Calculated properties

| Crystal | Symmetry | System | Theory | Remark | top zone-centre optical mode [1/cm] |
|---|---|---|---|---|---|
| Mg3Zn2Cu | Cmmm, #65 | fixed Mg3Au2Cu cell | DFT-HSE06 | without LO-TO splitting | 266 |
| RbSrCO3F | P-6m2, #187 | - | DFT-PBEsol | without LO-TO splitting | 1432 |
| Zn2I5Cl | C2, #5 | - | r2SCANh | without LO-TO splitting | 271 |
| CdH4O2Br2 | C2/m, #12 | - | DFT-PBEsol | without LO-TO splitting | 3467 |
| VC10N2H8F3 | I222, #23 | - | r2SCAN+rVV10 | without LO-TO splitting | 3181 |
| BaTe4O9 | C2/c, #15 | - | DFT-r2SCAN | without LO-TO splitting | 792 |
| thortveitite-type manganese pyrophosphate | - | - | PBEsol+U | without LO-TO splitting | 1074 |
| Ge4SF6 | R3, #146 | pressure: 4.5 GPa | rVV10 | without LO-TO splitting | 421 |